DFT results

According to DFT (r2SCAN), Y2RhPd3Ge4 (space group P-4m2) has a reflectance (450 nm) of 47 %, a reflectance (550 nm) of 51 %, a reflectance (633 nm) of 57 % and a reflectance (650 nm) of 58 %.

At the DFT (r2SCAN) level, La5Zr3N8 (space group R-3m) shows a reflectance (450 nm) of 23 %, a reflectance (550 nm) of 16 %, a reflectance (633 nm) of 10 % and a reflectance (650 nm) of 9 %.